First-principles data

hybrid DFT (HSE06) predicts that monoclinic Mg2Cd4Se2S3Te (Cm) (+1.8% shear, axes [100] and [010]) has a computed min. direct gap of 1.818 eV, an energy difference ΔE with respect to the unstrained lattice of 0.545 meV atom⁻¹ and a shear stress σs of 0.360 GPa.
a dielectric-dependent hybrid with spin–orbit coupling predicts that a Ca0.5Pb0.5Hf0.5Ti0.5O3/SrSnO3 heterostructure (substrate: KTaO3(001)) has a valence band offset (Ca0.5Pb0.5Hf0.5Ti0.5O3 relative to SrSnO3) of 1.933 eV, a computed band gap of Ca0.5Pb0.5Hf0.5Ti0.5O3 of 3.194 eV and a computed band gap of SrSnO3 of 4.530 eV.
DD-RSH-CAM with spin-orbit coupling gives monoclinic ordered ZnTe0.5S0.5 (Cm) a computed band-gap energy of 2.5 eV. In experiments on ZnTe0.5S0.5 (alloy), the band gap is 2.36 eV.
PBEsol with spin–orbit coupling gives tetragonal SrAu4Cd2 (I4/mmm) a phonon energy at 50% accumulation of the 77 K electrical resistivity of 7.1 meV.
HSE06 with spin–orbit coupling predicts that β-LiAsSe2 has an intrinsic σ/τ at 600 K of 9.9e-05 ×10¹⁸ per Ω m s and an intrinsic σ/τ at 900 K of 0.0095 ×10¹⁸ per Ω m s.
DFT (r2SCAN) predicts that tetragonal Ca2MgIr3Ga4 (P-4m2) has a formation enthalpy of -0.6 eV/atom.
DFT (r2SCAN) gives CaCrO4 (Cmcm) a modulus of rigidity of 23.2 GPa, an elastic modulus of 59.4 GPa, a Poisson ratio of 0.28, a D_calc of 2.84 g/cm³, an incompressibility K of 40.4 GPa and a universal elastic anisotropy (AU) of 1.5. In experiments on CaCrO4 (I41/amd), the bulk modulus is 103.7 GPa. In experiments on CaCrO4 (chromatite, I41/amd), the density is 3.142 g/cm³ (X-ray density from cell).
r²SCAN+rVV10 gives triclinic BaAl2(CO3)2(OH)4·3H2O (P-1) an energy separation between the two highest valence bands of 0.00 eV.
r²SCAN+U gives orthorhombic K2Zn4Mn2Si4O15 (Imm2) a net spin moment of 0.0 μ_B/atom.
PET-OMat-S (machine-learned potential) predicts that monoclinic Ta8Ag (C2/m) has a mean atomic volume of 18 Å³/atom.
DFT (r2SCAN) predicts that monoclinic Tl3Np2TiS6 (C2/m) has an electron m* (∥ a) of 0.43 mₑ, a me* along b of 2.3 mₑ and an out-of-plane (⊥ ab) electron effective mass m* of 3.7 mₑ.
r²SCAN shifted to the HSE06 gap gives orthorhombic LaSiP3 (Pna21) a computed absorption onset energy minus bandgap of 0.39 eV, an absorption threshold for vertical transitions at α = 10 μm⁻¹ of 2.32 eV, an optical absorption coefficient for vertical transitions at a wavelength of 589 nm of 6.2 per μm and a maximum theoretical PV efficiency for a 0.5-micrometer-thick absorber (direct absorption only) of 22.1 %.
DFT (r2SCAN) gives tetragonal LaMgGeF (P4/nmm) a Mg NQCC (absolute value) of 1.12 MHz, a highest ν_NQR(Mg) of 0.337 MHz, a germanium electric field gradient (Vzz) of 4.17 ×10²¹ V/m², a germanium electric field gradient (EFG) asymmetry parameter of 0.00, a Ge NQCC (absolute value) of 19.8 MHz and a highest ν_NQR(Ge) of 3.29 MHz.
revTPSS predicts that A15 Mo3Al has an a of 4.931 Å. As measured, Mo3Al (Pm-3n) has a = 4.95 Å (A15).
r²SCAN+rVV10 predicts that P213 CoSi(110) on F-43m ScPtSb(110) (remark: this method failed a lab check: work of separation) has a work of interfacial separation of 2.81 J m⁻².
DFT (r2SCAN) predicts that RaVS3 (Cmc21) has a me* along b of 3.7 mₑ, an electron m* (∥ a) of 3.9 mₑ and an electron m* (∥ c) of 4.2 mₑ.
hybrid DFT (HSE06) predicts that tetragonal YAsTe (P4/nmm) (P = 4.5 GPa) has a mean atomic volume of 23 Å³/atom.
r²SCAN+rVV10 gives triclinic Ga2CrS4 (P-1) an occupied S 3p band centre relative to the VBM of -4.81 eV.
DFT (r2SCAN) predicts that tetragonal Ca2LaAg3 (P4/mmm) has a 3d-projected local density of states at the Fermi level per eV per calcium atom of 0.72, a 5d-projected local density of states at the Fermi level per eV per lanthanum atom of 1.42, a 4f-projected local density of states at the Fermi level per eV per lanthanum atom of 0.17 and a 4d-projected local density of states at the Fermi level per eV per silver atom of 0.052.
r²SCAN with HSE06 band edges gives B(i) in monoclinic Ca2B6O11 (dicalcium hexaborate) (P21/c) (remark: further charges may be stable) a zero-phonon transition energy for electron capture by the q = +3 defect of 4.47 eV, a lattice relaxation energy for electron capture by the +3 charge state of 2.35 eV, a mean energy of the phonons coupled to electron capture by a center of charge +3 of 74 meV, a lower limit of the Huang-Rhys parameter for electron capture at q = +3 of 31.7, a classical activation energy for non-radiative electron capture by a centre of charge +3 of 0.47 eV and a luminescence band maximum for radiative capture of an electron by the defect with charge +3 of 2.11 eV.
DFT (r2SCAN) gives rock salt scandium monoselenide ((111) in-plane biaxial strain of -4.5%) an a of 5.412 Å, a D_calc of 5.229 g/cm³, a mean distance to the closest neighbouring atom of 2.706 Å, a shortest Sc nearest-neighbour distance of 2.706 Å, a largest Sc–ligand distance in the first coordination shell of 2.706 Å and an ε⊥ (normal to the (111) plane) of 5.498 %. Measurements on unstrained ScSe (NaCl type, Fm-3m) find a = 5.398 Å (298 K).
DFT (LDA) predicts that a sheet of WMoO6 (+2% biaxial strain in its plane) (remark: doubtful) has an ionization potential of 9.1 eV.
DFT (r2SCAN) predicts that tetragonal V3B2 (P4/mbm) (at a temperature of 600 K) has a cubic anharmonic force as a percentage of the harmonic force at classical thermal displacements of 14, a Γ_4ph as a percentage of Γ_total for heat-carrying phonons of 3 and a percentage of κ_lat carried by phonon coherences of 0.00.
r²SCAN0 predicts that baryte (barium sulphate) has an incompressibility of 60 GPa. In experiments on BaSO4 (Pnma), the bulk modulus is 58 GPa.
DFT (r2SCAN) gives Y2Pd2O7 (Fd-3m) an effective mass of electrons of 1.10 mₑ.
hybrid DFT (HSE06) predicts that the S(N)–Mg(Ga) complex in alpha-gallium(III) nitride has a μ_spin(q = 0) of 0 Bohr magnetons.
DFT (r2SCAN) gives tetragonal ordered Mg0.75Zn0.25Zr3 (P4/mmm) a stiffness coefficient c11 of 127 GPa, a stiffness coefficient c12 of 61.4 GPa, a stiffness coefficient c13 of 61.6 GPa, a stiffness coefficient c33 of 128 GPa, a stiffness coefficient c44 of 51.9 GPa and a stiffness coefficient c66 of 51.7 GPa.
TASK predicts that v(Al)^0 in rhombohedral Hf2RhAl3 (R-3m) (24-site supercell) has an electronic DOS in a window of about ±0.4 eV centered on the Fermi energy of 0.621 states/eV per atom.
DFT (r2SCAN) predicts that tetragonal BaRh2In2 (I4/mmm) has a barium electric field gradient (Vzz) of -12.1 ×10²¹ V/m², a barium electric field gradient (EFG) asymmetry parameter of 0.00, a Ba NQCC (absolute value) of 68.8 MHz, a highest ν_NQR(Ba) of 34.4 MHz, a rhodium electric field gradient (Vzz) of 3.24 ×10²¹ V/m² and a rhodium electric field gradient (EFG) asymmetry parameter of 0.00.
DFT (r2SCAN) predicts that tetragonal ZrPt7Ge2 (I4/mmm) (remark: metallic, and in good metals electrons carry most of the heat) has a K/G of 2.89, a longitudinal sound velocity of 4.38 km s⁻¹, a shear wave velocity of 2.13 km s⁻¹, a mean acoustic wave velocity of 2.39 km s⁻¹, a Debye temperature TD of 280 K and a lower limit of lattice thermal conductivity of 0.74 W/(m·K).
HSE06 with spin–orbit coupling gives electrons in B-V2O5 (C2/c) a Seebeck coefficient S at T = 300 K and doping concentration 1e+18 cm⁻³ of -639 μV K⁻¹, a Seebeck coefficient S at T = 300 K and doping concentration 1e+19 cm⁻³ of -441 μV K⁻¹, a Seebeck coefficient S at T = 300 K and doping concentration 1e+20 cm⁻³ of -246 μV K⁻¹ and a Seebeck coefficient S at T = 300 K and doping concentration 1e+21 cm⁻³ of -72 μV K⁻¹.
r²SCAN shifted to the HSE06 gap with spin–orbit coupling gives BiAlO3 (P4mm) a RI (long-wavelength limit) of 2.32, a high-frequency dielectric constant of 5.38, a n(589 nm) of 2.43, a long-wavelength refractive-index anisotropy of 0.216, a birefringence at a wavelength of 589 nm of 0.275 and an Abbe number (νd) of 15.